r2SCAN predicts that CsSrScF<sub>6</sub> (space group Imma) has an a-axis electron effective mass of 2.2 mₑ, an effective electron mass in the c direction of 3.8 mₑ and an effective electron mass in the b direction of 5.4 mₑ.
r2SCAN gives YPdZn4 (space group Cmcm) an intensity reflection coefficient at 450 nm of 56 %, an intensity reflection coefficient at 550 nm of 69 %, an intensity reflection coefficient at 633 nm of 74 % and an intensity reflection coefficient at 650 nm of 74 %.
r2SCAN predicts that Sc3MgRh4 (space group R-3m) has a bulk modulus B<sub>0</sub> of 144 GPa.
r2SCAN predicts that Ba2PtZn7 (space group P-4m2) has a heat of formation of -0.30 eV/atom.
r2SCAN predicts that the MgTaOs<sub>2</sub>(210) surface (space group Fm-3m) has a surface energy per unit area of 2.86 J/m^2.
HSE06 predicts that TmSb (space group Fm-3m) has an intrinsic S at 300 K of -5 μV K⁻¹, an intrinsic S at 600 K of -9 μV K⁻¹ and an intrinsic S at 900 K of -13 μV K⁻¹.
r²SCAN with HSE06 band edges gives O vacancy in K2ZrGe2O7 (space group C2/c) (site 4e at 0 0.14 0.25, in the growth that favours it most) (remark: further charges may be stable) an E<sub>form</sub> (E<sub>F</sub> at midgap) of 0.52 eV.
r2SCAN gives SrRh<sub>5</sub>Sb<sub>3</sub> (space group Cmcm) a free-carrier plasma frequency of 2.19 eV, a r.m.s. Fermi speed of 2.80 ×10⁵ m/s, a resistivity–mean free path product (ρλ) of 31.4 ×10⁻¹⁶ Ω m², a minimum unscreened plasma frequency of 1.64 eV, a largest principal plasma frequency of 2.51 eV and a resistivity–mean free path product along the best axis of 25.7 ×10⁻¹⁶ Ω m².
r²SCAN+DMFT at 600 K with a fixed double counting, paramagnetic gives V<sub>3</sub>CrGe<sub>4</sub> (space group R3) (double counting: fixed, bands: r2scan, kelvin: 600) an E<sub>g</sub> (DMFT, paramagnetic) of 0.0 eV, a correlation-induced mass enhancement calculated with DMFT of 1.45, a Sommerfeld coefficient γ per formula unit from DMFT of 19.0 mJ/(mol K²), a largest long-lived local moment along one axis in paramagnetic DMFT of 0.68 μ_B and a largest DMFT instantaneous on-site magnetic moment (z component) of 2.19 μ_B.
r²SCAN+rVV10 predicts that CaAgBr<sub>4</sub> (space group P2<sub>1</sub>/c) has an Ag 4d PDOS per atom integrated over occupied states of 9.6, an occupied Ag 4d band center relative to the valence band maximum of -3.33 eV, a Br 4p PDOS per atom integrated over occupied states of 5.5 and an occupied Br 4p band center relative to the valence band maximum of -2.00 eV.
HSE06 predicts that Pd on Zn's site in Sr2ZnPdO5 (space group Cmc21) (remark: further charges may be stable) has an E(2+/+) - E<sub>VBM</sub> of 0.25 eV and an E<sub>CBM</sub> - E(2+/+) of 1.67 eV.
HSE06 predicts that Li vacancy in RbLiMoO4 (space group Cc) has an E(+/-) - E<sub>VBM</sub> of 1.27 eV and an E<sub>CBM</sub> - E(+/-) of 4.87 eV.
HSE06 predicts that Zr<sub>i</sub> in Ca<sub>2</sub>Zr<sub>3</sub>O<sub>8</sub> (space group C2/m) has an E(4+/3+) - E<sub>VBM</sub> of 3.79 eV, an E<sub>CBM</sub> - E(4+/3+) of 1.61 eV, an E(+/0) - E<sub>VBM</sub> of 4.67 eV and an E<sub>CBM</sub> - E(+/0) of 0.72 eV.
r2SCAN gives neutral Va<sub>Er</sub> in ErPt<sub>2</sub>Si<sub>2</sub> (space group P4/nmm) (μ_Er at the Er-rich limit) a defect formation energy of 4.27 eV.
HSE06 gives C<sub>Al</sub>–Ge<sub>Al</sub> in α-Al<sub>2</sub>O<sub>3</sub> (space group R-3c) (remark: C_Al–Ge_Al(-2) has rearranged away from the named sites; the host may rearrange around C_Al–Ge_Al(-2)) an E(0/2-) - E<sub>VBM</sub> of 5.29 eV and an E<sub>CBM</sub> - E(0/2-) of 2.82 eV.
r²SCAN+U predicts that beta-Sr<sub>2</sub>VO<sub>4</sub> has a magnetization M of 0.00 μB/atom.
r2SCAN gives NaCuCdSe<sub>2</sub> (space group P2/c) an electron band mass of 0.33 mₑ.
r²SCAN+rVV10 predicts that C<sub>14</sub>H<sub>10</sub>N<sub>4</sub>O<sub>6</sub>Zn (space group P-1) has an elastic constant C<sub>44</sub> of 6.0 GPa, an elastic constant C<sub>55</sub> of 16.5 GPa, an elastic constant C<sub>66</sub> of 7.7 GPa, an elastic constant C<sub>14</sub> of 3.9 GPa, an elastic constant C<sub>15</sub> of -12.8 GPa and an elastic constant C<sub>16</sub> of -7.9 GPa.
HSE06 with spin–orbit coupling gives AuSn<sub>2</sub>As<sub>3</sub> (space group Cc) a thermoelectric power of the undoped crystal at 300 K with density-of-states scattering of -20 μV K⁻¹, a thermoelectric power of the undoped crystal at 600 K with density-of-states scattering of -41 μV K⁻¹ and a thermoelectric power of the undoped crystal at 900 K with density-of-states scattering of -46 μV K⁻¹.
r²SCAN+SOC gives Cs2GeF4Br2 (space group I4/mmm) a heat of formation of -2.45 eV/atom.
r2SCAN predicts that Pd<sub>6</sub>AuSb (space group P4/mmm) has an absorption cross section per unit volume of a small sphere in water from 400 to 700 nm of 17 μm²/μm³ and an absorption cross section per unit volume of a small sphere in water from 700 to 1350 nm of 4.4 μm²/μm³.
r2SCAN gives CaMgIrSn (space group Cmc2<sub>1</sub>) a magnitude of the Mg quadrupole coupling constant of 7.78 MHz, a Mg NQR frequency ν<sub>NQR</sub> (highest line) of 2.33 MHz, an EFG V<sub>zz</sub> (Sn) of 7.78 ×10²¹ V/m² and an electric field gradient asymmetry η at the tin nucleus of 0.21.
r2SCAN predicts that amorphous 82.6SiO<sub>2</sub>·8.7Al<sub>2</sub>O<sub>3</sub>·8.7SrO (remark: a learned potential made the glass) has a low-frequency dielectric constant of 4.767.
r²SCAN with HSE06 band edges gives Al<sub>Si</sub> in ordered BeSiAs<sub>1.5</sub>P<sub>0.5</sub> (space group C2) (at the defect's most favorable μ limit) an E<sub>form</sub> (E<sub>F</sub> at midgap) of 0.12 eV.
r2SCAN predicts that SrIrO<sub>3</sub> (space group C2/c) has a resistivity–mean free path product along the worst axis of 30.2 ×10⁻¹⁶ Ω m² and a transport spin polarization of -99 %.
LDA gives Pd<sub>3</sub>PtTe<sub>4</sub> (space group C2/m) (remark: doubtful: it includes the strain energy of another functional's geometry) a heat of formation of -0.34 eV/atom.
r2SCAN gives MgRh<sub>4</sub>Se<sub>8</sub> (space group F-43m) an EFG V<sub>zz</sub> (Mg) of 0.00 ×10²¹ V/m², an EFG V<sub>zz</sub> (Rh) of -2.53 ×10²¹ V/m² and an electric field gradient asymmetry η at the rhodium nucleus of 0.00.
r2SCAN predicts that orthorhombic BiB<sub>3</sub>O<sub>6</sub> (at a temperature of 300 K) has a κ<sub>ph</sub> ∥ a of 3.7 W m-1 K-1, a κ<sub>L</sub>,b of 4.8 W m-1 K-1 and a lattice thermal conductivity along the c axis of 6.9 W m-1 K-1.
r²SCANh gives CdNiMn<sub>2</sub>O<sub>6</sub> (space group R3) a magnetization M of 0.00 μB/atom.
HSE06 with spin–orbit coupling gives GaAs/AlP0.4375Sb0.5625 on GaAs(001) a computed band gap E<sub>g</sub> of GaAs of 1.304 eV and a computed band gap E<sub>g</sub> of AlP<sub>0.4375</sub>Sb<sub>0.5625</sub> of 1.027 eV.
strained cells' stresses (r²SCAN+rVV10) gives ordered ZnTe<sub>0.5</sub>Se<sub>0.5</sub> (space group R3m) an input longitudinal modulus for the AMSET calculation of 94 GPa.
r²SCAN+rVV10 with HSE06 band edges gives F<sub>Se</sub> in ordered W<sub>0.5</sub>Mo<sub>0.5</sub>Se<sub>2</sub> (space group P-6m2) (most favourable growth environment for this defect, position 2i, (x, y, z) = (2/3, 1/3, 0.37)) an E<sub>form</sub> (E<sub>F</sub> at midgap) of 1.66 eV.